Calculated properties

r2SCAN gives NbVCo in Amm2, #38 a modulus of rigidity of 72.3 GPa, a Young's modulus E of 193 GPa, a Poisson's ratio ν of 0.34, a volumetric mass density of 8.06 g/cm^3, a bulk modulus under hydrostatic loading of 195 GPa and a universal anisotropy index (5G_V/GR + KV/KR − 6) of 0.07.
r²SCAN+rVV10 predicts that Rb5AgAs2 in P63/mmc has an in-plane (ab) electron effective mass of 0.28 m₀ and a conduction-band effective mass along c of 0.19 m₀.
r²SCAN+rVV10 predicts that C₅H₃BrO₂ in Pna2₁, #33 has a number of electrons in occupied 4p states per Br atom of 5.0 and a mean energy of the filled bromine 4p states measured from the valence band edge of -2.54 eV.
r²SCAN+rVV10 predicts that C11H11Cl2N3O3 in P-1 has a hole band mass in a direction inclined at 5° to [100] of 1.1 m₀ and a hole effective mass mh* at 2° from [010] of 12 m₀.
r2SCAN predicts that VMnAl in I4mm, #107 has a cell volume per atom of 13.9 A^3/atom.
PBEsol gives BaZnSi in P6̄m2, #187 a lowest zone-centre optic mode frequency (negative when imaginary) of 99.44 1/cm.
r2SCAN predicts that MgGa₂TiO₆ in R3, #146 has a largest thickness-shear coupling k² of 5.6 %, a largest effective transverse piezoelectric coefficient of a clamped film of 1.43 C/m² and a (e31,f²/ε)_max of 13.7 GPa.
r2SCAN gives CdO in P3m1, #156 an average Bader volume of Cd of 17.7 Å³ and an average Bader volume of O of 14.9 Å³.